HSE06 with spin-orbit coupling where it matters, averaged at 300 K, over all directions gives Cu$_{2}$BeSiTe$_{4}$ (space group No. 82) (carriers: holes) a ⟨m$_{h}$*⟩ (HSE06) of 0.39 m0.
r2SCAN+rVV10 gives the (01-12) surface of Au2Sn3S4 (space group R-3m) (remark: perhaps lowered by a distortion) a γ$_{surf}$ of 0.24 J/m².
r2SCAN+U predicts that Li$_{2}$Fe$_{3}$VO$_{8}$ (space group No. 166) has a m$_{n}$* parallel to the (001) plane of 11 m0 and a conduction-band effective mass along c of 5.3 m0.
r2SCAN+rVV10 with HSE06 band edges gives Pm-3m HoRh(110) on P-43m Cu3TaSe4(110) (remark: this method failed a lab check: a barrier's change between two metals on one substrate; 4f levels left out) an E$_{c}$ − E$_{F}$ at the interface of 0.74 eV and an E$_{F}$ − E$_{v}$ at the interface of 1.65 eV.